Within DFT (r2SCAN), BaCa2Pd [Cmcm] is found to have a real permittivity ε′ at 633 nm of -6.4 and an imaginary part of the dielectric function at 633 nm of 8.8.

tetragonal Mg3HfPt12 [P4/mmm, No. 123] was studied in DFT (r2SCAN), where its real permittivity ε′ at 633 nm equals 6.7 and its imaginary part of the dielectric function at 633 nm equals 25.

Within DFT (r2SCAN), tetragonal Mg3Ag2 [I4/mmm, No. 139] is found to have a real permittivity ε′ at 633 nm of -21 and an imaginary part of the dielectric function at 633 nm of 23.

tetragonal AgZn8 [I4/mmm, No. 139] was studied in DFT (r2SCAN), where its real permittivity ε′ at 633 nm equals -34 and its imaginary part of the dielectric function at 633 nm equals 12.

hexagonal Ti3Ta2Ge3 [P63/mcm, No. 193] was studied in DFT (r2SCAN), where its real permittivity ε′ at 633 nm equals -0.60 and its imaginary part of the dielectric function at 633 nm equals 20.

orthorhombic YPd2Si [Pnma, No. 62] was studied in DFT (r2SCAN), where its real permittivity ε′ at 633 nm equals 1.5 and its imaginary part of the dielectric function at 633 nm equals 23.

Within DFT (r2SCAN), Ca3NiGa3 [C2/m] is found to have a real permittivity ε′ at 633 nm of -7.0 and an imaginary part of the dielectric function at 633 nm of 15.

tetragonal Ti6NiRh [I4/mmm, No. 139] was studied in DFT (r2SCAN), where its real permittivity ε′ at 633 nm equals -3.2 and its imaginary part of the dielectric function at 633 nm equals 19.

Within r2SCAN+rVV10, CsRhIrSb2 [I-4m2] is found to have a real permittivity ε′ at 633 nm of 10 and an imaginary part of the dielectric function at 633 nm of 14.

orthorhombic ScRhAl [Imma, No. 74] was studied in DFT (r2SCAN), where its real permittivity ε′ at 633 nm equals -2.7 and its imaginary part of the dielectric function at 633 nm equals 16.

hexagonal ScRh6Si4 [P-6m2, No. 187] was studied in DFT (r2SCAN), where its real permittivity ε′ at 633 nm equals 1.9 and its imaginary part of the dielectric function at 633 nm equals 20.

Within DFT (r2SCAN), orthorhombic BaPd3Sn [Imma, No. 74] is found to have a real permittivity ε′ at 633 nm of 1.5 and an imaginary part of the dielectric function at 633 nm of 15.

monoclinic La2NiPN [P21/m, No. 11] was studied in DFT (r2SCAN), where its real permittivity ε′ at 633 nm equals 7.4 and its imaginary part of the dielectric function at 633 nm equals 11.

tetragonal SrCa2Ga2 [P4/mbm, No. 127] was studied in DFT (r2SCAN), where its real permittivity ε′ at 633 nm equals -12 and its imaginary part of the dielectric function at 633 nm equals 23.

Within DFT (r2SCAN), tetragonal CaMg2In9 [P4/mmm, No. 123] is found to have a real permittivity ε′ at 633 nm of -35 and an imaginary part of the dielectric function at 633 nm of 15.

tetragonal SmB2C2 [P4/mbm, No. 127] was studied in DFT (r2SCAN), where its real permittivity ε′ at 633 nm equals 0.05 and its imaginary part of the dielectric function at 633 nm equals 5.6.